Calculated properties

- Zr3W2 in I4/mmm: BLYP unit cell volume (10 atoms) 207.4 Å³
- KPuTiO6 in P-31c: r²SCAN unit cell volume (18 atoms) 288.4 Å³
- tetragonal NbYSe4 in I41/a: r²SCAN unit cell volume (Z = 4) 635.2 Å³
- hexagonal SnCuTi in P63/mmc: r²SCAN unit cell volume (Z = 2) 99.60 Å³
- monoclinic Tl3Cs2IBr4 in Cm: r²SCAN unit cell volume (20 atoms) 868.9 Å³
- monoclinic Ga6InP4Sb3 in Cm: r²SCAN unit cell volume (28 atoms) 681.7 Å³
- orthorhombic Cd3SSeTe in Imm2: DFT-LDA unit cell volume 339.7 Å³, number of formula units Z 2
- hexagonal Ag5Pt in P-62m: EAM (force field) unit cell volume 98.01 Å³, number of atoms in the cell 6
- hexagonal strontium metaniobate in P63/mcm: r²SCAN unit cell volume (Z = 2) 260.6 Å³
- rhombohedral ULaO4 in R-3m: GGA-PBE unit cell volume (hexagonal axes) 252.9 Å³, number of atoms in the cell 18
- trigonal MoWN2 in P3m1: PET-OMAD-S (machine-learned potential) unit cell volume 46.01 Å³, number of formula units Z 1
- Na in Im-3m: r²SCAN unit cell volume 75.34 Å³, number of atoms in the cell 2, volume per atom 37.67 Å³
- rhombohedral Al7N5P2 in R3m: GGA-PBEsol unit cell volume (hexagonal axes, Z = 3) 534.6 Å³
- triclinic Sn4Ag3KGe3Si3As12 in P1: r²SCAN+rVV10 unit cell volume 626.1 Å³, number of atoms in the cell 26
- cubic Fe7Hf4Ge6 in Im-3m: GGA-PBE unit cell volume 488.6 Å³, number of formula units Z 2
- rhombohedral Al4InNAs4 in R3m: DFT-LDA unit cell volume (hexagonal axes) 623.6 Å³, number of atoms in the cell 30